DFT results

Compound; Space group; System; Functional; Result; expt.
Co4VTi3; P4/mmm; -; PBEsol+DMFT; electronic heat capacity coefficient γ 53.736 mJ/(mol K²); -
PtPdSr4; I41/amd; -; DFT (r2SCAN); "energy above hull 28 meV/atom; cohesive energy 3.39 eV/atom; states at Fermi level 0.14 per eV per atom; unenhanced Sommerfeld coefficient 1.98 mJ/(mol K²); density 5.34 g/cm³; formation energy with spin-orbit coupling -0.547 eV/atom"; -
NiMgPr2O6; P21/c; element: Ni; r2SCAN, harmonic; "ratio of the lowest phonon gap's upper edge to its lower (1 if there is no gap) by r2SCAN 1.09; zero-point energy by r2SCAN 66.5 meV per atom; vibrational entropy at 298 K by r2SCAN 189 J/(mol K); mean frequency of Ni's vibrations by r2SCAN 379 cm⁻¹; mean force constant of Ni by r2SCAN 592 N/m; root-mean-square displacement of Ni along one axis at 0 K by r2SCAN 0.0314 Å"; -
Ti5Ru4Zn; P4/mmm; -; DFT (r2SCAN); "energy above hull 12 meV/atom; cohesive energy 5.72 eV/atom; states at Fermi level 0.21 per eV per atom; unenhanced Sommerfeld coefficient 5.1 mJ/(mol K²); density 8.08 g/cm³"; -
Al3Ag4MgY2; P-4m2; -; DFT (r2SCAN); "energy above hull 98 meV/atom; cohesive energy 3.52 eV/atom; states at Fermi level 0.61 per eV per atom; unenhanced Sommerfeld coefficient 14.5 mJ/(mol K²); density 5.81 g/cm³"; -
NiCo8Hf3; R3m; -; DFT (r2SCAN); "energy above hull 57 meV/atom; cohesive energy 5.34 eV/atom; states at Fermi level 0.80 per eV per atom; unenhanced Sommerfeld coefficient 22.7 mJ/(mol K²); density 11.3 g/cm³; formation energy with spin-orbit coupling -0.216 eV/atom"; -
double perovskite CoSr2TeO6; -; -; r2SCAN+U; "isochoric heat capacity (50 K) 37 J/(mol K); isochoric heat capacity (100 K) 95 J/(mol K); isochoric heat capacity (200 K) 165 J/(mol K); isochoric heat capacity (298 K) 199 J/(mol K); isochoric heat capacity (600 K) 234 J/(mol K); isochoric heat capacity (1000 K) 244 J/(mol K)"; -
Co3Sc2Ge; P63/mmc; -; DFT (r2SCAN); "energy above hull 15 meV/atom; cohesive energy 4.82 eV/atom; states at Fermi level 0.51 per eV per atom; unenhanced Sommerfeld coefficient 7.20 mJ/(mol K²); density 6.51 g/cm³"; -
Ti3Au2Ga3; Immm; -; DFT (r2SCAN); "energy above hull 79 meV/atom; cohesive energy 4.10 eV/atom; states at Fermi level 0.57 per eV per atom; unenhanced Sommerfeld coefficient 10.80 mJ/(mol K²); density 9.58 g/cm³; formation energy with spin-orbit coupling -0.433 eV/atom"; -
Al3Ni4Si; R3; -; DFT (r2SCAN); "energy above hull 0.0 meV/atom; cohesive energy 4.89 eV/atom; states at Fermi level 0.24 per eV per atom; unenhanced Sommerfeld coefficient 4.56 mJ/(mol K²); density 6.10 g/cm³"; -
B1 sodium hydride (NaH); -; -; DFT (r2SCAN); "isochoric heat capacity (50 K) 6.6 J/(mol K); isochoric heat capacity (100 K) 16.8 J/(mol K); isochoric heat capacity (200 K) 26.2 J/(mol K); isochoric heat capacity (298 K) 33.4 J/(mol K); isochoric heat capacity (600 K) 44.0 J/(mol K); isochoric heat capacity (1000 K) 47.6 J/(mol K)"; heat capacity 36.39 J/(mol K) (298 K)
TiRhPtSn; I-4m2; -; DFT (r2SCAN); "energy above hull 108 meV/atom; cohesive energy 5.49 eV/atom; states at Fermi level 0.28 per eV per atom; unenhanced Sommerfeld coefficient 2.60 mJ/(mol K²); density 12.04 g/cm³; formation energy with spin-orbit coupling -0.712 eV/atom"; -
LiGdHg2Cd12S16; I-42m; temperature: 300; self-consistent phonons (a learned potential corrected by r2SCAN+rVV10, on DFT's structure as the potential relaxed it when warm); "vibrational entropy at 300 K by SCPH in a potential corrected to r2SCAN 1174 J/(mol K); temperature from which it is stable by SCPH in a potential corrected to r2SCAN 0.0 K; anharmonicity σ, without zero-point motion, at 300 K by SCPH in a potential corrected to r2SCAN 0.27"; -
Zr3O; P6322; -; DFT (r2SCAN); "isochoric heat capacity (50 K) 19.2 J/(mol K); isochoric heat capacity (100 K) 50.8 J/(mol K); isochoric heat capacity (200 K) 78.8 J/(mol K); isochoric heat capacity (298 K) 88.8 J/(mol K); isochoric heat capacity (600 K) 96.8 J/(mol K); isochoric heat capacity (1000 K) 98.8 J/(mol K)"; -
InSc3O; Pm-3m; -; r2SCAN, harmonic; "ratio of the lowest phonon gap's upper edge to its lower (1 if there is no gap) by r2SCAN 1.23; zero-point energy by r2SCAN 41.7 meV per atom; vibrational entropy at 298 K by r2SCAN 136.0 J/(mol K)"; -
Ni4AlSb; F-43m; lattice parameters set to MgNi4Sb values; PBEsol+DMFT; electronic heat capacity coefficient γ 10.266 mJ/(mol K²); -
IrNi2YB; P4/mmm; -; DFT (r2SCAN); "energy above hull 95 meV/atom; cohesive energy 5.87 eV/atom; states at Fermi level 0.32 per eV per atom; unenhanced Sommerfeld coefficient 3.70 mJ/(mol K²); density 10.02 g/cm³; formation energy with spin-orbit coupling -0.515 eV/atom"; -
Zr2NiSb; P21/m; -; DFT (r2SCAN); "energy above hull 48 meV/atom; cohesive energy 5.31 eV/atom; states at Fermi level 0.73 per eV per atom; unenhanced Sommerfeld coefficient 6.88 mJ/(mol K²); density 7.61 g/cm³; formation energy with spin-orbit coupling -0.661 eV/atom"; -
Ni2PdCo5; R3m; -; PBEsol+DMFT; electronic heat capacity coefficient γ 112.80 mJ/(mol K²); -
VRu2TiN4; P3m1; -; PBEsol+DMFT; electronic heat capacity coefficient γ 9.144 mJ/(mol K²); -
YMn5Ge3; Cmcm; -; DFT (r2SCAN); "energy above hull 60 meV/atom; cohesive energy 3.88 eV/atom; states at Fermi level 0.59 per eV per atom; unenhanced Sommerfeld coefficient 12.60 mJ/(mol K²); density 6.21 g/cm³"; -
Cu11Sb3 with Ni on 11 of 22 Cu sites and Pb on 1 of 6 Sb sites; -; -; DFT (r2SCAN); "volume change on forming from the elements -15.5 %; heat of formation -0.00193 eV/atom; energy above competing phases 0.089 eV/atom"; -
Y4As3P; Cmmm; -; DFT (r2SCAN); "energy above hull 4 meV/atom; cohesive energy 5.39 eV/atom; states at Fermi level 0.07 per eV per atom; unenhanced Sommerfeld coefficient 1.44 mJ/(mol K²); density 5.23 g/cm³"; -
Co2La2Te; P63/mmc; -; DFT (r2SCAN); "energy above hull 60 meV/atom; cohesive energy 4.62 eV/atom; states at Fermi level 0.40 per eV per atom; unenhanced Sommerfeld coefficient 4.75 mJ/(mol K²); density 6.77 g/cm³; formation energy with spin-orbit coupling -0.702 eV/atom"; -
stannite copper cadmium germanium selenide (Cu2CdGeSe4); I-42m; -; DFT (r2SCAN); "vibrational entropy (50 K) 48.0 J/(mol K); vibrational entropy (100 K) 122.4 J/(mol K); vibrational entropy (200 K) 235.2 J/(mol K); vibrational entropy (298 K) 309.6 J/(mol K); vibrational entropy (600 K) 445.6 J/(mol K); vibrational entropy (1000 K) 546.4 J/(mol K)"; -
NiRh5; Cmmm; lattice parameters set to Rh5Pt values; PBEsol+DMFT; electronic heat capacity coefficient γ 42.012 mJ/(mol K²); -
Pt8Rh2Sb; C2/m; -; DFT (r2SCAN); "energy above hull 60 meV/atom; cohesive energy 5.41 eV/atom; states at Fermi level 1.07 per eV per atom; unenhanced Sommerfeld coefficient 27.8 mJ/(mol K²); density 18.39 g/cm³; formation energy with spin-orbit coupling -0.040 eV/atom"; -
NiB; Cmcm; -; PBEsol+DMFT; electronic heat capacity coefficient γ 1.442 mJ/(mol K²); -
silver nitrate (AgNO3); R3c; -; DFT (r2SCAN); "vibrational entropy (50 K) 25.5 J/(mol K); vibrational entropy (100 K) 57.0 J/(mol K); vibrational entropy (200 K) 102.0 J/(mol K); vibrational entropy (298 K) 133.5 J/(mol K); vibrational entropy (600 K) 200.0 J/(mol K); vibrational entropy (1000 K) 257.0 J/(mol K)"; AgNO3 (Pbca): standard entropy 140.92 J/(mol K) (298.15 K)
Ga4CuPd3; R3; -; DFT (r2SCAN); "energy above hull 6 meV/atom; cohesive energy 3.96 eV/atom; states at Fermi level 0.17 per eV per atom; unenhanced Sommerfeld coefficient 3.12 mJ/(mol K²); density 9.49 g/cm³"; -
Ga2Cu2Sr; I4/mmm; -; DFT (r2SCAN); "energy above hull 87 meV/atom; cohesive energy 3.33 eV/atom; states at Fermi level 0.44 per eV per atom; unenhanced Sommerfeld coefficient 5.20 mJ/(mol K²); density 6.25 g/cm³"; -
chromium phosphide (CrP); I41md; -; PBEsol+DMFT; electronic heat capacity coefficient γ 6.846 mJ/(mol K²); -